Compound	Symmetry	System	Theory	Remark	Result
La2Rh4Sn3As	P-4m2	-	r²SCAN	-	average interband ε₂ between 800 and 2500 nm 36
NbMo₃Se₈	P-6m2	-	AM05+SOC	-	calculated energy band gap 0.00 eV
CaPbGeCl6	P42nm	-	r2SCAN+rVV10	-	minimum germanium–chlorine bond distance d_min 2.63 Å; minimum calcium–chlorine bond distance d_min 2.72 Å; minimum lead–chlorine bond distance d_min 2.86 Å
NdI₃O₉	P2₁/c	Oᵢ, μ_i fixed by the host's decomposition phases	r2SCAN with HSE06 band edges	-	formation energy (E_F = E_g/2) 1.50 eV
Pd₅Ca₂P₂	P4/mmm	-	r²SCAN	metallic, and in good metals electrons carry most of the heat	ratio of bulk to shear moduli (K/G) 2.39; longitudinal elastic wave velocity (v_l) 4.98 km/s; shear-wave speed c_s 2.58 km/s; average sound velocity 2.89 km/s; characteristic Debye temperature Θ 337 K; amorphous limit of the lattice thermal conductivity 0.87 W m-1 K-1
Zr(C₂O₄)(OH)₂	C2/c	(110) face, O termination above CH	r²SCAN	-	work function 2.78 eV
Al₂Ca₃Si₃O₁₂	Ia-3d	-	HSE06+D3	-	calculated energy band gap 7.26 eV
WMnPt2	P4/mmm	-	r²SCAN	-	ħω_p 4.34 eV; Fermi-surface rms average of v_F 4.27 ×10⁵ m/s; electrical resistivity times electron MFP 13.2 ×10⁻¹⁶ Ω m²; minimum plasma energy ħω_p 3.31 eV; highest plasma frequency ω_p in any direction 4.78 eV; figure of merit ρλ along the optimal transport axis 11.8 ×10⁻¹⁶ Ω m²
AgFeO₄	I-4	(100) biaxial strain, ε = -0.8%	r2SCAN+rVV10	-	magnetic moment per atom 0.18 Bohr magnetons per atom
Ga₃Nb₂	P4/m	-	r²SCAN	-	colour parameter L* 76; CIELAB red-green coordinate a* 1; CIE b* 4; CIE 1976 a,b chroma 4
SnIn₃La₄	I4/mmm	-	r²SCAN	-	absorption cross section per particle volume (C_abs/V) for a small sphere immersed in water, 400 to 700 nm 19 μm²/μm³; absorption cross section per particle volume (C_abs/V) for a small sphere immersed in water, 700 to 1350 nm 4.3 μm²/μm³
Ti7P2S2	Imm2	-	r²SCAN	-	Ti 3d partial density of states at the Fermi level per eV per Ti atom 0.75; P 3p partial density of states at the Fermi level per eV per P atom 0.063; S 3p partial density of states at the Fermi level per eV per S atom 0.035
C4H20B6N2O14	P-1	-	r2SCAN+rVV10	-	calculated energy band gap 6.04 eV
Pd₂ZrSb	P6₃/mmc	(10-10) face, 7.7 Å thick layer	r²SCAN	-	electronic DOS in a window of about ±0.2 eV centered on the Fermi energy 0.474 states/eV per atom
Au₂Ba₂SbAs	P-6m2	-	r2SCAN+rVV10	-	formation enthalpy -1.06 eV/atom
PbCd2Te3	Imm2	-	r²SCAN	-	lowest optical phonon frequency at Γ (imaginary shown as negative) 20.14 cm⁻¹; mean electronic dielectric constant ε_∞ 7.740; directionally averaged long-wavelength refractive index 2.782
CdCu₂GeTe₂Se₂	C2	300 K	r2SCAN+rVV10	-	lattice thermal conductivity 3.7 W m-1 K-1; k_L (no isotope scattering) 3.8 W m-1 K-1; lattice thermal conductivity at a crystallite size of 100 nm 1.9 W m-1 K-1; lattice thermal diffusivity 2.4 mm²/s; C_V/V 1.57 MJ/(m³ K); heat-capacity-weighted mean anharmonic linewidth relative to frequency (%) 2.4
InAuZr₄N₂	P-6m2	-	r²SCAN	-	minimum zirconium–nitrogen bond distance d_min 2.27 Å; minimum zirconium–gold bond distance d_min 2.94 Å; minimum zirconium–indium bond distance d_min 3.12 Å
NiZn on Si(001)	-	-	r²SCAN	-	interfacial energy γ 0.13 J m⁻²
Sc₆O	P-31m	-3% uniaxial strain parallel to [0001]	r²SCAN	-	lowest optical phonon frequency at Γ (imaginary shown as negative) 158.6 cm⁻¹
monoclinic HfO₂	-	(Sc_Hf + Ti_Hf) complex	r²SCAN	-	lowest energy found at a separation of 4.54 Å relative to the nearest-neighbor pair (charge state -1) 0.08 eV
V₃Pd on top of c-BN(110)	-	-	r2SCAN with HSE06 band edges	this method failed its lab check	n-SBH 3.26 eV; p-SBH 2.52 eV
In₄HgAs₄Se	R3m	Hg_In, lattice site 3a (0 0 0.6), growth environment most favourable for its incorporation	r2SCAN+rVV10 with HSE06 band edges	-	formation energy (E_F = E_g/2) 0.85 eV
NaSmCoWO6	P21	-	r2SCAN+U	-	r.m.s. amplitude of vibration of sodium parallel to the a axis at 298 K 0.112 Å; u_rms(Na) along b at 298 K 0.120 Å; root-mean-square displacement of sodium along the c axis at 298 K 0.122 Å; r.m.s. amplitude of vibration of samarium parallel to the a axis at 298 K 0.069 Å; u_rms(Sm) along b at 298 K 0.068 Å; root-mean-square displacement of samarium along the c axis at 298 K 0.069 Å
Cu2ScAlCl8	C2	-	PBEsol+D3(BJ)-ATM	doubtful	hole conductivity effective mass (directional harmonic mean) 4.382 m₀
SnGe₄Te₄Se	R3m	-	r2SCAN+rVV10	-	in-plane (ab) hole effective mass 0.15 m₀; c-axis hole effective mass 0.23 m₀
Sn₂RbCsO₃	R-3m	-	DD-PBE0	-	onset of the high-absorption region (α ≥ 10/μm) 3.385 eV; power reflection coefficient at 589 nm 14.28 %; 589 nm refractive index 2.215; optical constant k at λ = 589 nm 0.021; 193 nm refractive index 1.498; optical constant k at λ = 193 nm 0.796
NpRb₂O₄	I4/mmm	-	r²SCAN	-	formation enthalpy -2.71 eV/atom
Mo₃Fe₂O₁₂	P-1	-	r2SCAN+U	-	magnetic moment per atom 0.00 Bohr magnetons per atom
Au₄Mn₃	I4/mmm	-	r²SCAN	-	minimum manganese–gold bond distance d_min 2.71 Å
Ni2Al2Si	P-3m1	-	r²SCAN	-	electric field gradient V_zz at Ni -0.07 ×10²¹ V/m²; η of the EFG at Ni 0.00; modulus of the nickel nuclear quadrupole coupling e²Qq/h 0.259 MHz; highest NQR transition frequency for Ni 0.129 MHz; electric field gradient V_zz at Al -1.70 ×10²¹ V/m²; η of the EFG at Al 0.00
AlCuNiTi	F-43m	(001) biaxial strain, ε = +0.5%	HSE06	-	volume 13.0 Å^3/atom